Computed values

Within WC, rhombohedral CuGePS in R3m, No. 160 is found to have a lowest zone-center optical phonon frequency (negative if imaginary) of 70.72 cm⁻¹.
Within r²SCAN, TlAgSnF6 in P312 is found to have a conduction-band effective mass of 0.69 mₑ.
tetragonal BiSc2O2 in I4/mmm, No. 139 was studied in r²SCAN, where its width of the hyperbolic frequency range equals 1.45 eV and its ⟨ε2^inter⟩ (800–2500 nm) equals 2.3.
Within GGA-PBEsol, Sc2PtAl4Sn2 in I4/mmm is found to have a density of electronic states g(E) within roughly 0.2 eV on either side of the Fermi level of 0.383 states/eV per atom.
Within r²SCAN, tetragonal Ca2TiRh5Si2 in P4/mbm, No. 127 is found to have a Ca 3d partial density of states at the Fermi level per eV per Ca atom of 0.096, a Ti 3d partial density of states at the Fermi level per eV per Ti atom of 0.56, a Rh 4d partial density of states at the Fermi level per eV per Rh atom of 0.31 and a Si 3p partial density of states at the Fermi level per eV per Si atom of 0.15.
Within r²SCAN, Hf6Sn2B in P-62m is found to have a D(EF) of 0.41 per eV per atom.
tetragonal TaNbGe2As2 in P4mm, No. 99 was studied in r²SCAN, where its interband contribution to ε2 at 3 eV equals 22 and its interband contribution to ε2 at 5 eV equals 21.
Within r2SCAN shifted to the HSE06 gap, rhombohedral CeZnF6 in R-3, No. 148 is found to have a long-wavelength index of refraction of 1.56, an ε_inf of 2.44, a RI at 589 nm of 1.59, a long-wavelength birefringence of 0.013, an optical birefringence at 589 nm of 0.015 and an Abbe value of 31.
Within r²SCAN, tetragonal BaRhPdSb2 in P4/nmm, No. 129 is found to have an ωp of 4.28 eV, an rms electron group velocity at EF of 5.69 ×10⁵ m/s, a product of resistivity and mean free path of 16.1 ×10⁻¹⁶ Ω m², a minimum plasma frequency of 2.96 eV, a largest principal plasma frequency of 4.81 eV and a resistivity–mean free path product along the best axis of 12.8 ×10⁻¹⁶ Ω m².
Within r2SCAN+rVV10, tetragonal La2MgNiBi in P4/mmm, No. 123 is found to have a reflectivity (450 nm) of 51 %, a reflectivity (550 nm) of 51 %, a reflectivity (633 nm) of 49 % and a reflectivity (650 nm) of 48 %.
Within GGA-PBEsol, tetragonal GdPdSn2 in P4/nmm, No. 129 is found to have a heat of formation of -0.7 eV per atom.
Within r2SCAN with HSE06 band edges, the Co_Ca defect in scheelite-type calcium selenate (in equilibrium with the phases into which the crystal would decompose) (remark: further charges may be stable) is found to have a defect formation energy at the valence band maximum (q = -3) of 15.94 eV.
rhombohedral Sc2HfVO6 in R3, No. 146 was studied in r2SCAN+U, where its energy above the convex hull equals 47 meV per atom, its density equals 5.86 g/cm³ and its formation energy E_f calculated with spin–orbit coupling (SOC) equals -3.520 eV per atom.
Within r2SCAN+D3(BJ), a 2D form of monoclinic ordered HfS1.5Se0.5 in P2_1/m, No. 11 (2 layers) is found to have a calculated lowest direct bandgap of 1.279 eV.
Within r2SCAN+rVV10, tetragonal ordered Rb2Se0.5S0.5 in P4/mmm, No. 123 is found to have an elastic shear modulus of 7.0 GPa, a Young's modulus of 18.5 GPa, a Poisson's ratio (μ) of 0.32, a density of 3.12 g/cm³, a hydrostatic bulk modulus of 17.5 GPa and a universal anisotropy index A^U of 0.11.
A substitutionally disordered alloy of Sr2.667Ca0.333SiO in Pnma, No. 62 was studied in r2SCAN+rVV10, where its average volume per atom equals 25 Å^3/atom.